Computed values

Q: What does r²SCAN give for In2Zn2RbF7 (#155)?
A: The volume of the conventional unit cell (hexagonal axes) is 707.8 Å³, the number of atoms in the cell is 36 and the volume per atom is 19.66 Å³.

Task: estimate the MACE-MPA-0 (machine-learned potential) result for SrZrO3 (P21/m).
Answer: volume of the unit cell 192.7 Å³ and number of atoms in the cell 10

Q: What does HSE06+D3 give for I-WCu2Se4?
A: The unit cell volume (14 atoms) is 311.8 Å³.

Q: What does r²SCAN+rVV10 give for TlAsS2 (#14)?
A: The volume of the unit cell (32 atoms) is 824.3 Å³.

Q: What does r²SCAN give for half-Heusler SnPtTh?
A: The conventional cell volume is 314.0 Å³, the number of atoms in the cell is 12 and the volume per atom is 26.17 Å³.

Task: estimate the PBE+D3 result for HfNCl (Pmmn).
Answer: unit cell volume (Z = 2) 115.9 Å³

Q: What does GGA-PBE give for rock-salt SnTe (Fm-3m)?
A: The volume of the unit cell (Z = 4) is 267.6 Å³.

Q: What does HSE give for AgLaSb (#194)?
A: The cell volume V (Z = 2) is 159.0 Å³ and the volume per atom is 26.51 Å³.

Task: estimate the vdW-DF-C09 result for SrCaSn (Pnma).
Answer: unit cell volume 404.8 Å³ and number of atoms in the cell 12

Q: What does PBE+D3(BJ) give for WSeTe (#6)?
A: The unit-cell volume (12 atoms) is 275.0 Å³.

Task: estimate the r²SCAN result for GeIrSe (#4).
Answer: cell volume V (12 atoms) 216.6 Å³

Q: What does PET-OMAD-S (machine-learned potential) give for fluorite-type PtSn2 (Fm-3m)?
A: The cell volume (Z = 4) is 268.2 Å³ and the volume per atom is 22.35 Å³.

Q: What does optB88-vdW give for Al4C2SSe (#82)?
A: The unit-cell volume is 257.2 Å³ and the number of formula units Z is 2.

Task: estimate the DFT-LDA result for ZnMgSe2 (#74).
Answer: unit cell volume (32 atoms) 610.5 Å³

Q: What does r²SCAN give for Sc6Sb2As3Te (#12)?
A: The volume of the unit cell is 548.6 Å³ and the number of formula units Z is 2.

Q: What does Stillinger-Weber (force field) give for Zn3CdSe3Te (#25)?
A: The unit cell volume (8 atoms) is 203.1 Å³.

Task: estimate the Stillinger-Weber (force field) result for Zn2SSe (#156).
Answer: unit cell volume (16 atoms) 341.2 Å³

Q: What does PET-OMat-S (machine-learned potential) give for GaAgCs2Cl6 (#123)?
A: The volume of the unit cell is 292.8 Å³ and the number of formula units Z is 1.

Task: estimate the r²SCAN result for Pt5EuH3 (#183).
Answer: unit cell volume (Z = 1) 126.0 Å³

Q: What does DFT-LDA give for GeSc2SeTe3 (#160)?
A: The cell volume V (hexagonal axes, 21 atoms) is 544.8 Å³.

Q: What does GGA-PBEsol give for In4NP3 (P-4m2)?
A: The cell volume (8 atoms) is 179.8 Å³ and the volume per atom is 22.47 Å³.

Q: What does revPBE give for cubic BAs (F-43m)?
A: The unit-cell volume (Z = 4) is 112.9 Å³.

Q: What does r²SCAN+D3(BJ) give for AuS2Cl (#20)?
A: The unit-cell volume is 389.6 Å³ and the number of formula units Z is 4.

Task: estimate the GGA-PBE result for Na6GeO (P-6m2).
Answer: cell volume V 185.4 Å³ and number of atoms in the cell 8

Task: estimate the r²SCAN result for WSc2O6 (#150).
Answer: volume of the conventional unit cell (Z = 3) 315.6 Å³

Q: What does r²SCAN+rVV10 give for In2TiF6 (C2/m)?
A: The cell volume (Z = 2) is 303.4 Å³.

Task: estimate the PBE+U result for VCo4GeO8 (#1).
Answer: unit-cell volume 150.1 Å³ and number of formula units Z 1

Q: What does WC give for Ba2Sc2O5 (C2/m)?
A: The cell volume V is 291.0 Å³, the number of atoms in the cell is 18 and the volume per atom is 16.16 Å³.

Task: estimate the SevenNet-l3i5 (machine-learned potential) result for ZrNa2CaS4 (#7).
Answer: volume of the unit cell (Z = 2) 348.8 Å³ and volume per atom 21.80 Å³

Task: estimate the r²SCAN result for V7Ge (I4/mmm).
Answer: volume of the unit cell 214.5 Å³, number of formula units Z 2 and volume per atom 13.41 Å³

Task: estimate the B3LYP result for SrN6 (#70).
Answer: unit cell volume 877.5 Å³ and number of atoms in the cell 56

Task: estimate the r²SCAN+rVV10 result for K3SbSe4 (I-43m).
Answer: volume of the unit cell (16 atoms) 497.6 Å³ and volume per atom 31.10 Å³